Calculated properties

r²SCAN gives VMn2B3 (space group Cmcm) a cell volume V of 208.3 Å³ and a number of atoms in the cell of 24. HSE predicts that SnNb2Pb3O9 (space group P-3m1) has a cell volume of 201.2 Å³ and a number of formula units Z of 1. r²SCANh predicts that CoCu2Br4 (space group I-42m) has a volume of the unit cell (Z = 2) of 355.1 Å³ and a volume per atom of 25.36 Å³. r²SCAN+U gives Cd2Ni3F15 (space group P1) a volume of the conventional unit cell (20 atoms) of 240.4 Å³ and a volume per atom of 12.02 Å³. PET-MAD-S 1.6 (machine-learned potential) predicts that InBPAs (space group P-4m2) has a cell volume of 151.5 Å³, a number of atoms in the cell of 8 and a volume per atom of 18.93 Å³. r²SCAN gives OsInSr2O6 (space group P21/c) a volume of the conventional unit cell (20 atoms) of 262.8 Å³ and a volume per atom of 13.14 Å³. r²SCAN gives Zn3HgSe3Te (space group R3m) a unit-cell volume (hexagonal axes) of 618.3 Å³ and a number of formula units Z of 3. r²SCAN gives ZnGa (space group Cmcm) a conventional cell volume of 128.1 Å³ and a number of atoms in the cell of 8.